Computed values

Compound, Symmetry, Theory, Remark, Result
Zn2SiTe4, I-4, r2SCAN+rVV10, -, magnetic moment per formula unit 0.00 μB
In24NbV7O56, Fmm2, r²SCAN, -, total magnetic moment per formula unit 0.00 μB
SrMoF6, Fm-3m, MS-B86bl, other calculations of this phase find no net moment, magnetic moment 2.0 μB per formula unit
VNbO4, I-4m2, DFT-LDA, another spin order may be lower, magnetic moment 1.81 μB/formula unit
Cs6PtI2, Fm-3m, GGA-PBE, -, total magnetic moment 0.00 μB/formula unit
Ag2MgSiSe3S, Cm, r²SCAN, -, net moment 0.00 μB/formula unit
Fe21Pt2C6, Fm-3m, GGA-PBE, another spin order may be lower, total spin moment 44.34 μB/formula unit
MnCoB2, I-4m2, DFT-LDA, another spin order may be lower, magnetic moment 1.35 μB/formula unit
NaCdBi, Pnma, r²SCAN, -, total magnetic moment per formula unit 0.00 μB
CoMn2O5(OH), P21, r2SCAN+rVV10, -, total spin moment 0.00 μB/formula unit
CuBe4AlO6, P63/mmc, r2SCAN+U, -, net magnetisation per formula unit 0.00 Bohr magnetons
ZrCo4Al, F-43m, r²SCAN, -, magnetic moment 5.37 μB/formula unit